Calculated properties

Compound & Symmetry & Case & Method & Remark & Result & observed \\
\hline
MgTaC2O5 & C2/m & - & r²SCAN+rVV10 & - & density 4.33 g/cm³; energy above competing phases 255 meV/atom; cohesive energy 6.51 eV/atom & - \\
KBe2H5 & P6mm & - & hybrid DFT (HSE06) & - & net moment 0.0 μB per atom & - \\
lanthanum oxytelluride & I4/mmm & +4.5% (001) biaxial strain & DFT (PBEsol) & without LO-TO splitting & top optical phonon 370 cm⁻¹ & - \\
ZrTa2Tc2Os & Cmmm & - & DFT (r2SCAN) & - & density 14.12 g/cm³; energy above competing phases 26 meV/atom; cohesive energy 7.61 eV/atom; states at Fermi level 0.21 per eV per atom & - \\
BaPb$_3$F$_8$ & Pm$\bar{3}$m & - & DFT (PBEsol) & - & bulk modulus 73 GPa & - \\
face-centered cubic lithium metal & - & - & PET-OMAD-S (machine-learned potential) & - & shear modulus (Hill average) 6.42 GPa; Young's modulus (Hill average) 16.61 GPa; elastic constant C11 17.18 GPa; elastic constant C12 11.54 GPa; elastic constant C44 11.03 GPa; Poisson's ratio (Hill average) 0.294 & Li (bcc, Im-3m): shear modulus = 4.23 GPa, Young's modulus = 11.7 GPa, Poisson's ratio = 0.36 \\
Zr2TaB6 & R-3m & - & PET-OMAD-S (machine-learned potential) & - & volume 10 Å³ per atom & - \\
B$_2$AsSb & P$\bar{4}$m2 & -1.5% (001) biaxial strain & DFT (PBEsol) & - & strain normal to the (001) plane 0.863 % & - \\
La$_2$Cu & Pnma & - & DFT (r2SCAN) & - & density 6.33 g/cm³; cohesive energy 4.00 eV/atom & - \\
Li$_5$HgBi & R3m & wavelength: 555, thickness: 10 & r²SCAN, from the optical spectrum & - & plasma energy of the free electrons 4.15 eV & - \\
BaSr$_2$WO$_6$ & F$\bar{4}$3m & - & hybrid DFT (HSE06) & - & calculated band gap 4.2 eV & - \\
Mg$_3$HgSe$_4$ & P$\bar{4}$3m & - & DFT (PBEsol) & - & lattice constant a 5.985 Å; density 4.564 g/cm³; mean distance to the nearest neighbour 2.581 Å & - \\
PrMnGeO5 & P-1 & - & a test of r²SCAN+U's magnetic order (no splitting calculated) & - & mean altermagnetic splitting in HSE06 0.000 eV & - \\
ScCo$_2$B$_2$ & I4/mmm & - & DFT (r2SCAN) & - & density 6.07 g/cm³; energy above competing phases -14 meV/atom; cohesive energy 5.73 eV/atom; states at Fermi level 0.36 per eV per atom & - \\
Ga4Sb3As & P-43m & - & DFT (LDA) & - & density of states within about 0.4 eV of the Fermi level 0.036 states/eV per atom; energy of mixing from GaSb and GaAs in the F-43m structure 21.80 meV/atom & - \\
NbSSe & P$\bar{3}$m1 & isolated sheet, 2 ML & PBE+D3(BJ) & - & cleavage energy 0.5 J/m² & - \\
LiBrF & I4/mmm & - & SevenNet-l3i5 (machine-learned potential) & doubtful: it relaxed to a cell whose proportions differ from the given one's by over 8% & energy of formation -1.8 eV per atom & - \\
rock-salt BaSe & Fm-3m & -0.5% uniaxial strain along [110] & TASK & - & calculated band gap 3.3 eV & unstrained BaSe (NaCl type, Fm-3m): band gap = 3.42 eV (single crystal, 2 K, indirect, X conduction band to Gamma valence band) \\
InAl$_2$P$_2$As & I$\bar{4}$m2 & at the lattice parameters of InAl$_2$P$_2$Sb & mBJ & - & hole mass (harmonic mean over directions) 0.316 m_e & - \\
gallium(III) arsenide & - & - & DFT (PBEsol) & - & Poisson's ratio (Hill average) 0.243; Vickers hardness (empirical estimate) 6.502 GPa; longitudinal speed of sound in a polycrystal 4.891 km/s; transverse speed of sound in a polycrystal 2.851 km/s; elastic Debye temperature 332.7 K & Poisson's ratio = 0.25, Knoop hardness = 750 kgf/mm² (cubic, 298 K), longitudinal speed of sound = 5.24 km/s, transverse speed of sound = 3.35 km/s (single crystal, 300 K, piezoelectrically active shear mode), Debye temperature = 358 K (single crystal, 200 K, calorimetric) \\
TiV2B6 & R-3m & - & DFT (PBEsol) & - & bulk modulus 287 GPa & - \\
Zr5Sb3As & P63/mcm & - & DFT (r2SCAN) & - & density 7.76 g/cm³; cohesive energy 5.27 eV/atom; states at Fermi level 0.64 per eV per atom & - \\
Li$_2$Nb$_3$Si$_4$ & Amm2 & - & DFT (r2SCAN) & - & density 5.20 g/cm³; energy above competing phases 167 meV/atom; cohesive energy 4.92 eV/atom; states at Fermi level 0.49 per eV per atom & - \\
ErNb$_4$C$_5$ & C2/m & - & r²SCAN with the coupling to phonons & - & Sommerfeld coefficient γ in r2SCAN 15.38 mJ/(mol K²) & - \\
HfSiC2 & P3m1 & - & DFT (PBEsol) & - & volume 13 Å³ per atom & - \\
SrPtP & P6$_3$/mmc & - & DFT (r2SCAN) & - & volume 22 Å³ per atom & - \\
Ni2PdPt & I4/mmm & - & DFT (PBE) & - & largest atomic moment 0.80 μB; magnetisation 0.48 T; size of the spin polarisation at Fermi level 71 %; lead of parallel spins over the best other order 45 meV per magnetic atom & - \\
Mg$_2$CuCd & Fm$\bar{3}$m & - & SevenNet-0 (machine-learned potential) & - & energy of formation -0.1 eV per atom & - \\
BiBeCl$_5$ & P2$_1$/c & - & r²SCAN+rVV10 & - & density 3.88 g/cm³; energy above competing phases 37 meV/atom; cohesive energy 3.25 eV/atom & - \\
hexagonal close-packed yttrium & - & - & PET-OMat-S (machine-learned potential) & - & bulk modulus 35 GPa & bulk modulus = 40 GPa (hcp, equation of state fit) \\
GaAl$_2$AsSb$_2$ & Cm & - & PET-MAD-S 1.6 (machine-learned potential) & - & bulk modulus 55 GPa & - \\
Li$_4$NiSn & P6/mmm & - & DFT (r2SCAN) & - & volume 15 Å³ per atom & - \\